Calculated properties

Task: estimate the SevenNet-l3i5 (machine-learned potential) result for δ-titanium hydride.
Answer: cell volume V 86.64 Å³ and number of atoms in the cell 12